DFT results

Q: What does r²SCAN+U give for Cr-jarosite Cr₃H₆KO₁₄S₂?
A: The formation energy is -1.76 eV per atom.